Calculations on Fe$_2$Co$_3$Al (Cmmm) with r²SCAN yield a conventional cell volume of 136.7 Å³ and a number of formula units Z of 2.
Calculations on KHg (P-1) with r²SCAN yield a unit-cell volume of 299.3 Å³ and a number of atoms in the cell of 8.